Calculated properties

Calculations on Fe2O2(TeO3) (space group P21/c) with r²SCAN+U yield a hole mass (along b) of 3.2 m_e, a hole mass (at 5° from c) of 9.6 m_e and a hole mass (at 5° from the normal to the bc plane) of 30 m_e.
With r²SCAN, we obtain for orthorhombic Cu4WO5 (space group #36) a calculated band gap of 0.61 eV.
With r²SCAN+rVV10, we obtain for a-SiO2-B2O3-Al2O3 (molar ratio 75.8:17.4:6.8) (remark: a learned potential made the glass; the cells have voids) a Cahill-Pohl minimum thermal conductivity at 300 K of 1.0 W/(m K), a Cahill-Pohl minimum thermal conductivity at high temperature of 1.2 W/(m K), a longitudinal speed of sound of 5.60 km/s and a transverse speed of sound of 3.38 km/s.
Calculations on trigonal ordered Sn0.25Si0.25Ge0.5 (space group #156) (at 3 GPa) with PET-OMat-S (machine-learned potential) yield a volume of 24.6 Å³/atom.